Computed values

r2SCAN meta-GGA predicts that CrB-type strontium monosilicide (Cmcm, No. 63) has a phonon cutoff energy of 43 meV.

r2SCAN meta-GGA predicts that tetragonal Y5RhIn4 (P4/mmm, No. 123) has a B0 of 68 GPa.